Calculated properties

Task: estimate the DFT (PBEsol) result for Ag5Zr3 [P4/mmm, #123].
Answer: conventional cell volume (Z = 1) 149.9 Å³

Task: estimate the DFT (r2SCAN) result for Ba2CaMoO6 [C2/m].
Answer: conventional cell volume (20 atoms) 296.4 Å³

Task: estimate the DFT (PBEsol) result for Al2CuTi [P4/mmm, #123].
Answer: conventional cell volume 57.13 Å³ and number of atoms in the cell 4

Task: estimate the PET-OMat-S (machine-learned potential) result for Ba2La2MnO6 [I4/mmm].
Answer: conventional cell volume (22 atoms) 388.7 Å³ and volume per atom 17.67 Å³

Task: estimate the DFT (r2SCAN) result for Ca3Zn3Ga2 [Cmcm].
Answer: conventional cell volume (32 atoms) 707.5 Å³

Task: estimate the r2SCAN+U+rVV10 result for CaMn2Cl6 [C2/m].
Answer: conventional cell volume 435.8 Å³ and number of atoms in the cell 18

Q: What does DFT (PBE) give for HgTlCl3 [Pnma, #62] (remark: it relaxed far from the starting structure)?
A: The conventional cell volume is 654.8 Å³, the number of atoms in the cell is 20 and the volume per atom is 32.74 Å³.

Q: What does DFT (r2SCAN) give for CaSbF6 [R-3]?
A: The conventional cell volume (hexagonal axes) is 471.4 Å³ and the number of formula units Z is 3.